Task: estimate the PW91 result for cubic AgCu2Sn (F-43m, No. 216).
Answer: unit cell volume (Z = 4) 264.0 Å³ and volume per atom 16.50 Å³

Q: What does MACE-MPA-0+D3(BJ) (machine-learned potential) give for monoclinic calcium orthosilicate (P21/m, No. 11)?
A: The unit cell volume (14 atoms) is 183.2 Å³.

Q: What does MACE-MPA-0 (machine-learned potential) give for monoclinic Co6PtPd (Cm, No. 8)?
A: The unit cell volume (Z = 6) is 586.1 Å³.

Q: What does HSE06 give for monoclinic Ru4NiAl3Ge2 (C2/m, No. 12)?
A: The unit cell volume is 257.8 Å³, the number of formula units Z is 2 and the volume per atom is 12.89 Å³.

Q: What does r2SCAN+rVV10 give for orthorhombic YScSb2 (Pmmn, No. 59)?
A: The unit cell volume is 219.0 Å³ and the number of atoms in the cell is 8.

Q: What does CHGNet 0.3.0 (machine-learned potential) give for α-elemental gadolinium?
A: The unit cell volume is 66.13 Å³ and the number of atoms in the cell is 2.

Q: What does HSE06+D3 give for monoclinic C2H6Cd (P21/c, No. 14)?
A: The unit cell volume (Z = 4) is 390.9 Å³.

Q: What does PBEsol give for Hf3ZrS8 (Amm2)?
A: The unit cell volume is 475.8 Å³ and the number of formula units Z is 2.

Task: estimate the MACE-MPA-0 (machine-learned potential) result for monoclinic ZrO2 (P21/c).
Answer: unit cell volume (Z = 4) 147.7 Å³

Task: estimate the PET-OMat-S (machine-learned potential) result for cubic ditantalum carbide (Fd-3m, No. 227).
Answer: unit cell volume (Z = 16) 674.9 Å³ and volume per atom 14.06 Å³

Task: estimate the PBE result for Ca5CdO6 (P2/m).
Answer: unit cell volume (12 atoms) 168.7 Å³ and volume per atom 14.05 Å³

Q: What does PET-OMAD-S (machine-learned potential) give for rock-salt VN (Fm-3m)?
A: The unit cell volume (8 atoms) is 67.46 Å³ and the volume per atom is 8.433 Å³.